Computed values

We ran HSE06 on CaRhN [P4$_{2}$/mmc] and found that its volume per atom is 16.3 A^3/atom.